Crystal	Symmetry	System	Functional	Remark	Mean electron effective mass [m_e]
Te4AsP3I4	P3m1, no. 156	-	r2SCAN+D3(BJ)	doubtful	0.25
Cd2AsBr	I-42d, no. 122	-	r2SCAN+rVV10	-	0.12
anti-Ruddlesden–Popper Ca4As2O	I4/mmm, no. 139	-	r2SCAN meta-GGA	-	0.32
sodium lithium zinc sulfide (NaLiZnS2)	P3m1, no. 156	(0001) in-plane biaxial strain of +1.5%	GGA-PBEsol	-	0.20
CaSnP2O8	P-3, no. 147	-	r2SCAN meta-GGA	-	0.63
Ga3Se2S	P3m1, no. 156	(0001) in-plane biaxial strain of +0.75%	HSE06+D3	doubtful: the cell may not be fully relaxed	0.21
thallium bismuth indium bromide (Tl2BiInBr6)	R3, no. 146	-	r2SCAN+rVV10	-	1.60
tungsten molybdenum selenide (WMo2Se6)	P-6m2, no. 187	(0001) in-plane biaxial strain of +3%, no out-of-plane cell relaxation	rev-vdW-DF2	-	0.71
magnesium molybdenum nitride (MgMoN2)	P6_3mc, no. 186	-	r2SCAN meta-GGA	-	0.57
potassium barium ruthenium oxide (K3Ba2RuO6)	C2/m, no. 12	-	r2SCAN meta-GGA	-	11.00
cesium gadolinium sulfide (CsGdS2)	P6_3/mmc, no. 194	-	r2SCAN+rVV10	-	0.56
ZrSnSe4	P21/m	sheet, 2 layers	r2SCAN+rVV10	-	0.62
potassium silver zinc fluoride (KAgZn2F6)	P4/mmm, no. 123	-	HSE06 hybrid DFT	-	0.54
N2O	Pnma, no. 62	-	r2SCAN+D3(BJ)	-	1.89
Ga2Na2S2TeSe	Pm, no. 6	-	r2SCAN meta-GGA	doubtful	0.67
Ag2CdGeSe2S2	P1	-	HLE17	-	0.19
calcium palladium oxide (CaPdO3)	P6_3mc, no. 186	-	r2SCAN meta-GGA	doubtful	2.99
Sc2GeO5	C2/c, no. 15	+2% uniaxial deformation along [010]	SG4	-	0.81
calcite-type InBO3	-	-	r2SCAN meta-GGA	-	0.44
ZnIr2Se4	Fd-3m	-	r2SCAN meta-GGA	-	0.31
hafnium zirconium chloride (Hf3ZrCl8)	R3m, no. 160	-	optB88-vdW	-	0.66
Ti2SiGeO8	I-4m2, no. 119	-	EV93	-	3.98
Na3HF2	Immm, no. 71	-	r2SCAN meta-GGA	-	0.73
Cs2Cu3HfF12	R-3m	-	r2SCAN meta-GGA	-	3.70
magnesium carbide (MgC2)	P4_2/mnm, no. 136	(100) in-plane biaxial strain of +1.5%	HSE06 hybrid DFT	-	0.42
C10H8BrP3O2	P2_1/m, no. 11	-	r2SCAN+D3(BJ)	-	2.26
PbZnBr4	I41/amd	-	r2SCAN+rVV10	-	0.66
Ba2Cu2Cd2Te5	P1	at 1.5 GPa	HSE06 hybrid DFT	-	0.35
Sr3PoO6	P2_1/c, no. 14	-	r2SCAN meta-GGA	-	0.87
Ga2AgS3I	Cm, no. 8	-	GGA-PBEsol	-	0.20
CuAg2PS4	Ama2, no. 40	-	r2SCAN meta-GGA	-	0.23
potassium promethium terbium selenide (K3Pm2TbSe6)	C2/m, no. 12	-	r2SCAN+rVV10	-	0.53